Simulation summary

- Mo2WSe6 (Cm): r2SCAN+D3(BJ) lowest zone-center optical phonon frequency (negative if imaginary) 116.7 cm^-1
- CoIn4IrSr2 (Amm2): PET-OMat-S (machine-learned potential) lowest zone-center optical phonon frequency (negative if imaginary) 66.62 cm^-1
- AcO6ScSe (P312): r²SCAN lowest zone-center optical phonon frequency (negative if imaginary) 81.04 cm^-1, average high-frequency dielectric constant 3.783, mean long-wavelength refractive index 1.945, birefringence n_∥ − n_⊥ relative to the optic axis -0.101
- Ag4Cl5Na (I4/mmm), +1.5% uniaxial strain along [001]: HSE06 lowest zone-center optical phonon frequency (negative if imaginary) 25.30 cm^-1
- open-framework Si (Si24) (Cmcm): HSE06 lowest zone-center optical phonon frequency (negative if imaginary) 61.19 cm^-1
- CS2 (Cmce), at 3 GPa: HSE06+D3 lowest zone-center optical phonon frequency (negative if imaginary) 52.55 cm^-1
- BiFTe (P63mc): SevenNet-l3i5+D3(BJ) (machine-learned potential) lowest zone-center optical phonon frequency (negative if imaginary) 10.82 cm^-1
- OSb2Sr4 (I4mm), +2% uniaxial strain along [001], other dimensions held: r²SCAN lowest zone-center optical phonon frequency (negative if imaginary) 67.93 cm^-1, average high-frequency dielectric constant 7.127, mean long-wavelength refractive index 2.670
- Pb4S3Se2Zn (R3m), on the lattice of Pb4CdS3Se2: MACE-MPA-0 (machine-learned potential) lowest zone-center optical phonon frequency (negative if imaginary) -43.91 cm^-1
- TaTiW4 (Cmmm): EAM (force field) lowest zone-center optical phonon frequency (negative if imaginary) 111.2 cm^-1
- rhombohedral molybdenum disulfide, -2% uniaxial strain along [1-100]: HSE06+D3 lowest zone-center optical phonon frequency (negative if imaginary) 301.6 cm^-1
- NbSe8Sn3 (P2/m): rVV10 lowest zone-center optical phonon frequency (negative if imaginary) -132.8 cm^-1